Calculated properties

According to r2SCAN + SOC, n-type carriers in cubic BaLaMgTaO6 (F-43m) (remark: The electrons are so heavy that they may hop rather than move in bands, which the calculation assumes) has a Seebeck coefficient at 900 K and a carrier concentration of 1e+18 cm⁻³ of -925 μV K⁻¹, a Seebeck coefficient at 900 K and a carrier concentration of 1e+19 cm⁻³ of -727 μV K⁻¹, a Seebeck coefficient at 900 K and a carrier concentration of 1e+20 cm⁻³ of -529 μV K⁻¹ and a Seebeck coefficient at 900 K and a carrier concentration of 1e+21 cm⁻³ of -330 μV K⁻¹.
At the r²SCAN level, hexagonal YPdPb (P-62m) shows a ρ of 9.84 g/cm3, an energy relative to the most stable decomposition products of -65 meV atom⁻¹, a cohesive energy Ec of 4.49 eV atom⁻¹ and a total DOS at the Fermi energy of 0.31 per eV per atom.
According to r2SCAN+rVV10, the (100) face of tetragonal Tl2HgSnSe4 (I-42m) (2 Se termination above Tl2HgSn, from the bulk band edges) has a surface IP of 5.34 eV.
According to r²SCAN, orthorhombic Zr4MnGa3 (Pmm2) has a bulk resistivity times mean free path along the axis where the product is largest of 235 ×10⁻¹⁶ Ω m².
At the r²SCAN level, Li2GaAlSe4 (I-4) (at 300 K) shows an a-axis lattice thermal conductivity of 8.8 W/m-K, a κ_lat (b axis) of 8.8 W/m-K and a κL along c of 12 W/m-K.
At the r²SCAN level, hexagonal SrRh3Ga2 (P6/mmm) shows a ΔHf of -0.70 eV atom⁻¹.
At the r²SCAN level, tetragonal Sr2MgPd3As4 (P-4m2) shows a Mg NQCC (absolute value) of 0.230 MHz and a highest Mg NQR frequency of 0.069 MHz.
According to r²SCAN, tetragonal Ti2MnSi2 (P4/mbm) has an unscreened Drude plasma energy of 3.10 eV, a lowest bulk plasmon energy of 18.66 eV, a solar-weighted absorptance of an optically thick sample of 47 %, a daylight transmission at 10 nm thickness of 27 %, a width of the hyperbolic region of 0.00 eV and an absorptive part ε2 of the interband dielectric function averaged from 800 to 2500 nm of 33.